orthorhombic Hf2NbCo2 intermetallic in Immm, No. 71 by r2SCAN => density of states at the Fermi level with spin-orbit coupling 0.80 per eV per atom, cohesive energy with SOC 5.70 eV/atom
trigonal Th2CH2 in P-3m1, No. 164 by r2SCAN => density of states at the Fermi level with spin-orbit coupling 0.22 per eV per atom